Computed values

r2SCAN run on NbFePt2 [#123] finished: net magnetic moment μ = 0.4 Bohr magnetons per atom
r2SCAN run on La3Y2Hf5N10 [#160] finished: net magnetic moment μ = 0.0 Bohr magnetons per atom
r2SCAN+rVV10 run on Tl3Mg2NpSe6 [#12] finished: net magnetic moment μ = 0.0 Bohr magnetons per atom
r2SCAN run on KTaSb2O6 [#7] finished: net magnetic moment μ = 0.0 Bohr magnetons per atom
r2SCAN run on ScCr4Al8 [#139] finished: net magnetic moment μ = 0.0 Bohr magnetons per atom
r2SCAN+U run on Ba2CuCr2F14 [#15] finished: net magnetic moment μ = 0.0 Bohr magnetons per atom
PBEsol+SOC run on Pt10NiPd [#10] finished: net magnetic moment μ = 0.1 Bohr magnetons per atom
r2SCAN run on Ba4SnSb [#141] finished: net magnetic moment μ = 0.2 Bohr magnetons per atom
r2SCAN+rVV10 run on RbTl3U2Te6 [#12] finished: net magnetic moment μ = 0.0 Bohr magnetons per atom
r2SCAN run on Y2V2Ge2C [#139] finished: net magnetic moment μ = 0.0 Bohr magnetons per atom
r2SCAN+U run on CuTaO3 [#12] finished: net magnetic moment μ = 0.0 Bohr magnetons per atom
r2SCAN run on Mn2RuGaN [P4/mmm] finished: net magnetic moment μ = 1.2 Bohr magnetons per atom
r2SCAN+U run on Fe3F8·2H2O [#2] finished: net magnetic moment μ = 0.2 Bohr magnetons per atom
r2SCAN run on U4Re7Si6 [#229] finished: net magnetic moment μ = 0.1 Bohr magnetons per atom
r2SCAN run on TiMo2In2C2 [#194] finished: net magnetic moment μ = 0.0 Bohr magnetons per atom
r2SCAN run on Cr3NiRh12 [#123] finished: net magnetic moment μ = 0.0 Bohr magnetons per atom
r2SCAN run on Ba3Sr4In4 [#71] finished: net magnetic moment μ = 0.0 Bohr magnetons per atom
r2SCAN run on Zr6FeZn [#12] finished: net magnetic moment μ = 0.0 Bohr magnetons per atom
r2SCAN+U run on LiGaUCl6 [#163] finished: net magnetic moment μ = 0.2 Bohr magnetons per atom
r2SCAN run on CuGeC [#164] finished: net magnetic moment μ = 0.0 Bohr magnetons per atom
r2SCAN run on La2CoCu [#123] finished: net magnetic moment μ = 0.0 Bohr magnetons per atom
r2SCAN run on MnPd6Sn [#123] finished: net magnetic moment μ = 0.6 Bohr magnetons per atom
r2SCAN run on Ra2AlAmO5 [#4] finished: net magnetic moment μ = 0.7 Bohr magnetons per atom
HSE06 run on MoAu8 [I4/mmm] finished: net magnetic moment μ = 0.5 Bohr magnetons per atom